Compound  Symmetry  System  Method  Remark  Result
MoMn5Co6  Immm  -  r²SCAN  -  Mo 4d contribution to N(EF) in states per eV per Mo atom 0.70; Mn 3d contribution to N(EF) in states per eV per Mn atom 0.41; Co 3d contribution to N(EF) in states per eV per Co atom 0.36
C8H12ClCu  #2  -  r²SCAN+rVV10  -  B/G 2.18; longitudinal sound velocity 3.15 km/s; transverse sound velocity 1.68 km/s; mean sound velocity vm 1.87 km/s; Debye temp. 266 K; κ_min 0.82 W/(m K)
Lu2MnO3(CN2)  P-6m2  -  HSE06  -  theoretical band-gap energy 2.5 eV
UCaLi2Cl8  #2  -  r²SCAN+U shifted to the HSE06 gap  -  RI (long-wavelength limit) 1.67; high-frequency dielectric constant 2.79; index of refraction at 589 nm 1.70; long-wavelength Δn 0.051; optical birefringence at 589 nm 0.057; Abbe value 37
Y3GeS2  P-3m1  -  PBEsol  -  c-axis resistivity scaling figure of merit (ρ0λ) 22.74 10⁻¹⁶ Ω m²
Ni2IrPd  Pmmm  -  r²SCAN  -  Vzz(Ni) 1.70 ×10²¹ V/m²; (Vxx − Vyy)/Vzz at the Ni site 0.33; absolute value of the nuclear quadrupole coupling constant of nickel 6.67 MHz; frequency of the uppermost Ni NQR line 3.39 MHz; Vzz(Pd) 1.46 ×10²¹ V/m²
ZB gallium arsenide  -  +1.2% [111] uniaxial strain  PBEsol  -  lowest q = 0 optical phonon frequency ν_opt (minus sign if imaginary) 258.6 cm^-1
Pm-3m ScRh3(100) on F-43m CdSe(100)  -  -  r²SCAN+rVV10  this method failed a lab check: work of separation  work of separation (WoS) 2.53 J/m2
ordered PbSe0.5Te0.5  #166  (0001)-plane biaxial strain: +1.5%  r²SCAN  -  cell volume per atom 33 Å³/atom
LaZnIn4  P21/m  -  r²SCAN  -  average Bader volume of La 25.4 Å3; average Bader volume of Zn 18.4 Å3; average Bader volume of In 26.4 Å3
SnZnTi  #65  tin-119 Mössbauer spectra  r²SCAN  -  isomer shift (IS) at the Sn site relative to CaSnO3 or SnO2 1.81 mm/s; quadrupole splitting (QS) at the Sn site -1.57 mm/s; Vzz(Sn) 18.4 ×10²¹ V/m²; (Vxx − Vyy)/Vzz at the Sn site 0.42
AuNb  #51  keeping the NbPt lattice  PBEsol  -  lowest q = 0 optical phonon frequency ν_opt (minus sign if imaginary) 90.93 cm^-1
thulium (Tm)  #225  -  r²SCAN  -  Re εr at 633 nm wavelength -1.4; imaginary permittivity ε″ at 633 nm 15
Cu4LaBa2O8  #65  -  r²SCAN  -  theoretical band-gap energy 0.0 eV
NbHgRb2Br6  #166  -  r²SCAN+rVV10  -  absolute value of the spin moment μS at the Nb site (SOC included) 0.70 μ_B; net μ_spin (SOC) 1.00 μB per formula unit
Sn2CN4  Aea2  -  BLYP  -  cell volume per atom 20 Å³/atom
WZr3N4  #25  -  PET-OMat-S (machine-learned potential)  -  cell volume per atom 12 Å³/atom
NiCoFe2Ge8  #71  (010)-plane biaxial strain: -0.8%  r²SCAN  -  net magnetic moment μ 0.1 μB/atom
Mn3Li2TeO8  #15  -  r²SCAN+U  -  maximum spin moment within an atomic sphere 4.14 μ_B; average spin splitting within 1 eV below the valence band maximum 0.079 eV; average spin splitting within 1 eV above the conduction band minimum 0.088 eV; energy of the lowest competing magnetic order relative to the lowest altermagnetic order 1.2 meV per magnetic atom
InNiBaO4  #148  -  r²SCAN+U  the magnetic order is undecided  net magnetic moment μ 0.1 μB/atom
Cu4TeSe5  I4/m  -  MACE-MPA-0 (machine-learned potential)  -  C44 21.03 GPa; polycrystalline Poisson's ratio ν (Hill average) 0.341; longitudinal sound velocity vl (polycrystalline) 4.059 km/s; transverse elastic wave velocity in the polycrystal 1.994 km/s; elastic-constant Debye temperature TD 249.9 K
BaLaAuTe2Se  Cmcm  electrons  HSE06 + SOC  -  peak τ-scaled power factor σS²/τ at 300 K 4.7 ×10¹⁰ W/(m K² s); peak τ-scaled power factor σS²/τ at 600 K 15 ×10¹⁰ W/(m K² s); peak τ-scaled power factor σS²/τ at 900 K 28 ×10¹⁰ W/(m K² s)
Li3CuCl6  R3  -  PBEsol  -  heat of formation -1.2 eV/atom
Sr2Sc2B4O11  #2  -  r²SCAN  -  one-dimensional r.m.s. amplitude of vibration of strontium atoms at 298 K 0.089 Å; one-dimensional r.m.s. amplitude of vibration of scandium atoms at 298 K 0.072 Å; one-dimensional r.m.s. amplitude of vibration of boron atoms at 298 K 0.078 Å; one-dimensional r.m.s. amplitude of vibration of oxygen atoms at 298 K 0.109 Å
Bi4AgRhLa2  #115  -  r²SCAN+rVV10  -  Ag–Bi nearest-neighbor distance 2.81 Å; Rh–Bi nearest-neighbor distance 2.81 Å; distance between nearest bismuth atoms 3.30 Å; La–Rh nearest-neighbor distance 3.35 Å
C10H12Br4N2Pb  #12  -  r²SCAN + SOC  -  r2SCAN band gap with spin-orbit coupling 0.67 eV
Sn3IrSr  #107  -  r²SCAN  -  average Bader volume of Sr 20.4 Å3; average Bader volume of Ir 28.3 Å3; average Bader volume of Sn 26.8 Å3
AlRu3Ti2  #123  (001)-plane biaxial strain: +3.6%  SevenNet-l3i5 (machine-learned potential)  -  cell volume per atom 15 Å³/atom
I4/mmm Ba2ZrS4(001) on Pnma YAlO3(100)  -  -  r²SCAN+rVV10 with HSE06 band edges  -  band offset VBM(Ba2ZrS4) − VBM(YAlO3) 2.03 eV; band offset CBM(Ba2ZrS4) − CBM(YAlO3) -3.97 eV
Sc3RhGaAl2Si2  Amm2  -  r²SCAN  -  wavelength of the dip in reflectivity 520 nm; R at the reflectance dip 45 %
KRbCsH3  #11  -  r²SCAN+rVV10  -  K–H nearest-neighbor distance 2.68 Å; Rb–H nearest-neighbor distance 2.88 Å; Cs–H nearest-neighbor distance 3.18 Å
Ag3La2Si  #25  keeping the La2Pt3Si lattice  r²SCAN  -  theoretical band-gap energy 0.0 eV